formula, symmetry, theory, result
monoclinic La4Bi2SbTe, "P2/m, monoclinic", r²SCAN+rVV10, nearest neighbours (La–Sb) 3.26 Å; nearest neighbours (La–Bi) 3.27 Å; nearest neighbours (La–Te) 3.29 Å
orthorhombic YRu2RhB2, "Cmmm, orthorhombic", r2SCAN, nearest neighbours (Ru–B) 2.17 Å; nearest neighbours (Rh–B) 2.22 Å; nearest neighbours (Y–Y) 3.01 Å
Cu3NiSe4, P-43m, r2SCAN, nearest neighbours (Ni–Se) 2.29 Å; nearest neighbours (Cu–Se) 2.37 Å
triclinic ZnNi7Fe16O32, "P1, triclinic", r²SCAN+U, nearest neighbours (Fe–O) 1.87 Å; nearest neighbours (Zn–O) 1.94 Å; nearest neighbours (Ni–O) 2.01 Å
Al2GeTe4, I-4, r²SCAN+rVV10, nearest neighbours (Al–Te) 2.63 Å; nearest neighbours (Ge–Te) 2.90 Å
LaAu6Ga4, P-6m2, r2SCAN, nearest neighbours (Au–Ga) 2.55 Å; nearest neighbours (La–Au) 3.33 Å
tetragonal NaBa4Ga2B8O18Br3, "P42nm, tetragonal", r2SCAN, nearest neighbours (B–O) 1.36 Å; nearest neighbours (Ga–O) 1.83 Å; nearest neighbours (Na–O) 2.52 Å; nearest neighbours (Ba–O) 2.79 Å; nearest neighbours (Na–Br) 2.88 Å; nearest neighbours (Ba–Br) 3.21 Å
La5Te5S2, C2/m, r²SCAN+rVV10, nearest neighbours (La–S) 2.82 Å; nearest neighbours (La–Te) 3.17 Å
monoclinic Cs2KPBr6, "P21/c, monoclinic", r²SCAN+rVV10, nearest neighbours (P–Br) 2.57 Å; nearest neighbours (K–Br) 3.09 Å; nearest neighbours (Cs–Br) 3.70 Å
Nb2PdSe2S4, C2/m, r²SCAN+rVV10, nearest neighbours (Pd–S) 2.33 Å; nearest neighbours (Nb–S) 2.47 Å; nearest neighbours (Nb–Se) 2.64 Å
hexagonal Co2AsTe2, "P63/mmc, hexagonal", r²SCAN+rVV10, nearest neighbours (Co–Co) 2.43 Å; nearest neighbours (Co–As) 2.44 Å; nearest neighbours (Co–Te) 2.51 Å
monoclinic Li4NiSeO6, "C2, monoclinic", r²SCAN+U, nearest neighbours (Se–O) 1.80 Å; nearest neighbours (Li–O) 2.02 Å; nearest neighbours (Ni–O) 2.04 Å
tetragonal CaFeCoB2, "I-4m2, tetragonal", r2SCAN, nearest neighbours (Co–B) 1.95 Å; nearest neighbours (Fe–B) 1.95 Å; nearest neighbours (Ca–Fe) 3.04 Å
orthorhombic BaV10O15, "Cmce, orthorhombic", r²SCAN+U, nearest neighbours (V–O) 1.94 Å; nearest neighbours (Ba–O) 2.84 Å
monoclinic Ti2Mn4Ga3C3, "C2/c, monoclinic", r2SCAN, nearest neighbours (Mn–C) 2.00 Å; nearest neighbours (Ti–C) 2.10 Å; nearest neighbours (Mn–Ga) 2.64 Å
Nb4WMn5, P4/mmm, r2SCAN, nearest neighbours (W–Mn) 2.59 Å; nearest neighbours (Nb–Mn) 2.62 Å
trigonal Co3Be2Ge, "P-3m1, trigonal", r2SCAN, nearest neighbours (Co–Be) 2.21 Å; nearest neighbours (Co–Ge) 2.32 Å
Rb2HgPu3O12, P-1, r²SCAN+U, nearest neighbours (Pu–O) 1.77 Å; nearest neighbours (Hg–O) 2.01 Å; nearest neighbours (Rb–O) 2.87 Å
orthorhombic YCrAs3, "Pmc21, orthorhombic", r2SCAN, nearest neighbours (Cr–As) 2.48 Å; nearest neighbours (As–As) 2.66 Å; nearest neighbours (Y–As) 2.97 Å
rhombohedral CsErS2, "R-3m, rhombohedral", r²SCAN+rVV10, nearest neighbours (Er–S) 2.74 Å; nearest neighbours (Cs–S) 3.45 Å
YNi3CuAl, P2/m, r2SCAN, nearest neighbours (Ni–Al) 2.44 Å; nearest neighbours (Cu–Al) 2.48 Å; nearest neighbours (Y–Ni) 2.84 Å
orthorhombic Ca3IrAg2, "Cmmm, orthorhombic", r2SCAN, nearest neighbours (Ca–Ir) 2.96 Å; nearest neighbours (Ca–Ag) 3.03 Å
tetragonal SmCoSi, "P4/nmm, tetragonal", r2SCAN, nearest neighbours (Co–Si) 2.34 Å; nearest neighbours (Sm–Co) 2.92 Å
Ba2Sn3Sb6, Pnma, r²SCAN+rVV10, nearest neighbours (Sn–Sb) 2.81 Å; nearest neighbours (Sb–Sb) 2.91 Å; nearest neighbours (Ba–Sb) 3.51 Å
rhombohedral CaBiO3, "R3, rhombohedral", r2SCAN, nearest neighbours (Bi–O) 2.08 Å; nearest neighbours (Ca–O) 2.30 Å
rhombohedral Ca3Pd2Zn7, "R-3m, rhombohedral", r2SCAN, nearest neighbours (Pd–Zn) 2.60 Å; nearest neighbours (Zn–Zn) 2.69 Å; nearest neighbours (Ca–Pd) 3.13 Å; nearest neighbours (Ca–Zn) 3.18 Å
tetragonal Sc2Rh5GeB2, "P4/mbm, tetragonal", r2SCAN, nearest neighbours (Rh–B) 2.20 Å; nearest neighbours (Rh–Ge) 2.60 Å; nearest neighbours (Sc–B) 2.61 Å
TlGaBr4, P21/c, r²SCAN+rVV10, nearest neighbours (Ga–Br) 2.33 Å; nearest neighbours (Tl–Br) 3.31 Å
orthorhombic Ca4Pd5As5, "Cmcm, orthorhombic", r2SCAN, nearest neighbours (Pd–As) 2.40 Å; nearest neighbours (Ca–As) 3.14 Å; nearest neighbours (Ca–Pd) 3.14 Å
orthorhombic Cu2ZnSiTe2S2, "Fmm2, orthorhombic", r2SCAN, nearest neighbours (Si–S) 2.20 Å; nearest neighbours (Cu–S) 2.30 Å; nearest neighbours (Zn–S) 2.47 Å; nearest neighbours (Si–Te) 2.50 Å
tetragonal LaPtGa2Si, "I4mm, tetragonal", r2SCAN, nearest neighbours (Pt–Si) 2.34 Å; nearest neighbours (Pt–Ga) 2.50 Å; nearest neighbours (La–Si) 3.18 Å
Cu3MgNi4O12, Im-3, r²SCAN+U, nearest neighbours (Cu–O) 1.85 Å; nearest neighbours (Ni–O) 1.90 Å; nearest neighbours (Mg–O) 2.49 Å